| Compound | Symmetry | Functional | Remark | Result |
|---|---|---|---|---|
| Ba4Zn3F14 | P-62m | r2SCAN | without LO-TO splitting | ω_max(Γ) 456 cm^-1 |
| BaMoPO6 | P312 | vdW-DF-cx | - | volume 13.7 Å^3/atom |